First-principles data

- Ti4GeN2 [#63]: phonons alone in r2SCAN, at 300 K mean free path of electrons at 300 K in r2SCAN 4.5 nm
- Ti4GeN3 [#194]: phonons alone in r2SCAN, at 300 K mean free path of electrons at 300 K in r2SCAN 3.9 nm
- Sc4GaS2 [#63]: phonons alone in r2SCAN, at 300 K mean free path of electrons at 300 K in r2SCAN 2.6 nm
- DyScHfRu3 [#99]: phonons alone in r2SCAN, at 300 K mean free path of electrons at 300 K in r2SCAN 19.4 nm